| formula | space group | system | theory | remark | formation energy with Fermi level in mid gap [eV] |
|---|---|---|---|---|---|
| BaAl4S7 | Pmn21 | S vacancy, site 2a at 0 0.86 0.52, in the growth that favours it most | r2SCAN with HSE06 band edges | further charges may be stable | 1.19 |